DFT results

1. trigonal BiCdTeI$_{3}$ in P3m1: r2SCAN meta-GGA theoretical E$_{g}$ (direct) 2.03 eV
2. tetragonal Zn$_{4}$AsPI$_{2}$ in I$\bar{4}$: HSE06 hybrid DFT theoretical E$_{g}$ (direct) 2.59 eV, theoretical electronic band gap E$_{g}$ with SOC included 2.40 eV, theoretical spin-orbit-corrected direct band-gap energy 2.40 eV
3. hexagonal perovskite RbNiCl$_{3}$: HSE06 hybrid DFT theoretical E$_{g}$ (direct) 4.45 eV
4. orthorhombic CsKHI$_{3}$ in Cmcm: r2SCAN+rVV10 theoretical E$_{g}$ (direct) 4.03 eV, theoretical electronic band gap E$_{g}$ with SOC included 3.76 eV
5. tetragonal TiPoO$_{4}$ in I4$_{1}$/a: r2SCANh theoretical E$_{g}$ (direct) 3.89 eV, calculated density 7.40 g/cc
6. orthorhombic SrCd$_{2}$O$_{3}$ in Cmcm: HSE06 hybrid DFT theoretical E$_{g}$ (direct) 2.61 eV
7. Li3Ni2Fe2O8 in P-1: HSE06 hybrid DFT theoretical E$_{g}$ (direct) 1.58 eV
8. orthorhombic ordered Ga$_{0.5}$Al$_{0.5}$I$_{2}$ in Pna2$_{1}$: HSE06 hybrid DFT theoretical E$_{g}$ (direct) 3.67 eV
9. triclinic PaBr$_{3}$ in P$\bar{1}$: HSE06 hybrid DFT theoretical E$_{g}$ (direct) 1.06 eV
10. monoclinic C$_{17}$H$_{13}$NO$_{4}$Ti in P2$_{1}$: HSE06 hybrid DFT theoretical E$_{g}$ (direct) 3.61 eV, theoretical electronic band gap E$_{g}$ with SOC included 3.61 eV
11. rhombohedral CdBrCl in R3m: HSE06 hybrid DFT theoretical E$_{g}$ (direct) 4.25 eV, theoretical electronic band gap E$_{g}$ with SOC included 4.03 eV, theoretical spin-orbit-corrected direct band-gap energy 4.07 eV
12. PbO2 in I-42d: HSE06 hybrid DFT theoretical E$_{g}$ (direct) 1.79 eV
13. orthorhombic NiSO$_{4}$ in Cmcm: HSE06+D3 (remark: D3 may have made this false) theoretical E$_{g}$ (direct) 5.30 eV
14. CsCN in R3m: SCAN theoretical E$_{g}$ (direct) 5.98 eV
15. monoclinic Li$_{4}$CaSn$_{2}$Ge$_{2}$Te$_{7}$ in C2/m: r2SCANh theoretical E$_{g}$ (direct) 1.47 eV, theoretical electronic band gap E$_{g}$ with SOC included 1.34 eV, calculated density 4.98 g/cc, E$_{hull}$ (compound itself excluded from the hull) 69 meV atom⁻¹
16. CH5SeSBr3 in P1: r2SCAN+rVV10 theoretical E$_{g}$ (direct) 0.44 eV